compound & space group & functional & remark & result \\
\hline
NbAs (101) [I4₁md]/CdSe (110) [F4̄3m] & - & r2SCAN+rVV10 with HSE06 band edges & this method failed a lab check: a barrier's change between two metals on one substrate & electron barrier -0.14 eV; hole barrier 1.53 eV \\
IrNa₄O₅ & No. 2 & r²SCAN & - & volume 12 Å³/atom \\